DFT results

According to r²SCAN, body-centered cubic Pt has a unit cell volume of 31.15 Å³, a number of atoms in the cell of 2 and a volume per atom of 15.58 Å³. According to r²SCAN, Lu2Ni2Te (lutetium nickel telluride) [P-6m2] has a unit cell volume (Z = 1) of 105.2 Å³. According to GGA-PBEsol, CePtIn2 [Cmcm] has a unit cell volume (Z = 4) of 351.2 Å³ and a volume per atom of 21.95 Å³. According to SevenNet-l3i5 (machine-learned potential), TaC (tantalum carbide) [P6_3mc] has a unit cell volume of 224.9 Å³, a number of atoms in the cell of 16 and a volume per atom of 14.06 Å³. At the GGA-PBEsol level, TiPtAl5 [P4/mmm] shows a unit cell volume (7 atoms) of 113.7 Å³. According to r²SCAN, AlCl4SeTa [C2] has a unit cell volume (14 atoms) of 420.5 Å³ and a volume per atom of 30.03 Å³. According to MACE-MPA-0 (machine-learned potential), intermetallic Ca2MgNi4Al3 [P-4m2] has a unit cell volume of 176.3 Å³, a number of atoms in the cell of 10 and a volume per atom of 17.63 Å³. At the PET-OMAD-S (machine-learned potential) level, intermetallic MgPtAgIn [F-43m] shows a unit cell volume (16 atoms) of 275.2 Å³.